With r²SCAN+rVV10, we obtain for the (1 0 0) facet of Pr₃RuI₃ (P2₁/m, #11) (top layer I, then I and Pr) a WF of 3.49 eV.
Calculations on WMoS₃Se (P3m1, #156) (at 4 GPa) with rev-vdW-DF2 yield a theoretical band gap E_g of 0.57 eV.
With r2SCAN meta-GGA, we obtain for La₃Al₅O₁₂ garnet (at 300 K) a κ_L of 8.0 W/m·K, an isotope-pure lattice thermal conductivity (LTC) of 8.1 W/m·K, a lattice thermal conductivity κ_L for 100 nm grains of 3.7 W/m·K, a lattice component of thermal diffusivity of 3.2 mm²/s, a volumetric heat capacity at constant volume of 2.52 MJ/(m³ K) and a specific-heat-weighted anharmonic phonon linewidth in percent of frequency of 1.4.
With HSE06 hybrid DFT, we obtain for LaSbS₄ (Pc, #7) a theoretical band gap E_g of 0.52 eV.
With r²SCAN+rVV10, we obtain for Cs₄La₃BiS₈ (R-3m, #166) an E_above_hull of 2 meV per atom, a cohesive energy of 4.56 eV/atom, a density ρ of 4.62 g/cm^3 and a ΔH_f (incl. SOC) of -1.857 eV/atom.
Calculations on the (100) surface of Nb3Cr3N (Fd-3m) (ending in half a plane of Cr2N2 over 2 Cr) with r2SCAN meta-GGA yield an outward displacement of the outermost Cr atoms relative to the slab centre of -0.09 angstrom and an outward displacement of the outermost N atoms relative to the slab centre of -0.27 angstrom.
With MS0, we obtain for the (0 1 0) facet of AuAg₄Al (Cmmm, #65) (6.3 Å film) (remark: doubtful: the k-mesh, or the interpolation on it, may be too coarse) a WF of 4.41 eV.
With r²SCAN+rVV10, we obtain for CsAc₃Sb₂S₂ (R-3m, #166) a G of 24 GPa and a tensile modulus of 60 GPa.
Calculations on the sulfur–nitrogen complex (S_N–Nᵢ) in 2H-aluminium nitride with HSE06 hybrid DFT yield a total magnetization for charge state q = +1 of 1 Bohr magnetons and a total magnetization for charge state q = 0 of 0 Bohr magnetons.
Calculations on ilmenite magnesium metastannate with r2SCAN meta-GGA yield an average on-site harmonic force constant for magnesium of 151 N/m, an average on-site harmonic force constant for tin of 446 N/m and an average on-site harmonic force constant for oxygen of 220 N/m.
Calculations on a Cu(100)/TbMg(100) junction with r²SCAN+rVV10 yield a W_sep of 2.71 J/m², a shortest film–substrate distance of 2.59 angstrom and a Φ(Cu) − Φ(TbMg) of 1.66 eV.
With OFR2, we obtain for LaTiBiO₆ (P312, #149) an electron effective mass m* of 0.59 m_e.
With r2SCAN meta-GGA, we obtain for Mg₆Pd (Cmcm, #63) a mean Bader basin volume V_Bader of Mg of 11.6 Å3 and a mean Bader basin volume V_Bader of Pd of 62.0 Å3.
Calculations on calcium on the dysprosium site (Ca_Dy) in dysprosium sesquioxide (Ia-3, #206) (site 8a at 0 0 0, in the growth that favours it most) with r²SCAN with HSE06 band edges (remark: further charges may be stable) yield an E_form (E_F at midgap) of -0.21 eV.
With r²SCAN+rVV10 with HSE06 band edges, we obtain for the ZrN(100)/hexagonal GaN(10-10) interface (remark: this method failed a lab check: a barrier's change between two metals on one substrate) an electron injection barrier of 1.38 eV and a hole injection barrier of 1.82 eV.
Calculations on Tm on Sr's site in Sr(OH)2 (Pnma) (in the growth that favours it most) with r²SCAN with HSE06 band edges (remark: further charges may be stable) yield a formation energy at the VBM for charge state +1 of -2.58 eV, a formation energy at the VBM for charge state 0 of 3.14 eV and a formation energy at the VBM for charge state -1 of 8.80 eV.
With r²SCAN+U+rVV10, we obtain for RbCu₂NiCl₈ (P-3, #147) a main component V_zz of the EFG tensor at Rb of -0.32 ×10²¹ V/m², an electric field gradient asymmetry η at the rubidium nucleus of 0.00, a Rb NQCC (absolute value) of 1.03 MHz, a highest Rb NQR frequency of 0.515 MHz, a main component V_zz of the EFG tensor at Cu of 20.1 ×10²¹ V/m² and an electric field gradient asymmetry η at the copper nucleus of 0.00.
Calculations on KCd₂InSe₂S₂ (Fmm2, #42) with GGA-PBEsol yield a hole effective mass m_h* harmonically averaged over directions of 0.456 m_e, a polycrystalline shear modulus in the Voigt-Reuss-Hill approximation of 8.98 GPa, an E_VRH of 24.70 GPa, a Hill-averaged Poisson ratio of 0.376 and a longitudinal sound velocity v_l (polycrystalline) of 3.201 km/s.
Calculations on Y₂LiSb₄ (P-4m2, #115) with PET-OMAD-S (machine-learned potential) (remark: without LO-TO splitting) yield a highest-frequency Γ mode without LO–TO splitting of 441 1/cm.
With r2SCAN meta-GGA, we obtain for MnPd₆Zn₅ (Cmmm, #65) an elastic tensor component C11 of 223 GPa, an elastic tensor component C12 of 113 GPa, an elastic tensor component C13 of 138 GPa, an elastic tensor component C22 of 227 GPa, an elastic tensor component C23 of 138 GPa and an elastic tensor component C33 of 183 GPa.
With r²SCAN with HSE06's shift, we obtain for La₀.₅₈Zr₀.₄₂O₁.₇₁ glass (remark: a learned potential made the glass) a theoretical Tauc-plot optical bandgap of 5.215 eV and a refractive index n at λ = 633 nm of 2.096.
With r2SCAN meta-GGA, we obtain for Ta₂PdGa₃ (P6₃/mmc, #194) a mean net atomic charge of Ta from Bader analysis of 0.73 e, a mean net atomic charge of Pd from Bader analysis of -1.07 e and a mean net atomic charge of Ga from Bader analysis of -0.13 e.
Calculations on Mg8Ir2Au (C2/m) with r2SCAN meta-GGA yield a density of states at the Fermi level of 0.34 per eV per atom.
With r2SCAN meta-GGA, we obtain for YHfN₂ (R-3m, #166) a colour parameter L* of 86, an a* value of -4, a CIELAB b* of 95 and a CIELAB chroma of 95.